First-principles data

Compound; Symmetry; Method; Result
C₂₄H₂₈N₂O₄; C2/c; rVV10; "unit cell volume (232 atoms) 2080 Å³; volume per atom 8.964 Å³"
ZrTiAs₂; P-3m1; DFT (PBEsol); "unit-cell volume 147.5 Å³; number of formula units Z 2"
TlBa₆Zr₆SbO₂₁; R-3; r2SCAN meta-GGA; "conventional cell volume (hexagonal axes) 1535 Å³; number of formula units Z 3"
La2Sb; P4/nmm; MACE-MPA-0 (machine-learned potential); cell volume (6 atoms) 198.3 Å³
niobium arsenide; I4₁md; MACE-MPA-0+D3(BJ) (machine-learned potential); "unit cell volume (8 atoms) 135.4 Å³; volume per atom 16.93 Å³"
body-centered cubic rubidium; -; optB88-vdW; unit-cell volume (2 atoms) 143.0 Å³
Ag₃AuO₂; R-3m; DFT (PBEsol); "volume of the conventional unit cell (hexagonal axes) 310.6 Å³; number of formula units Z 3"
MoAg; Cmmm; DFT-LDA; "unit cell volume 61.84 Å³; number of atoms in the cell 4"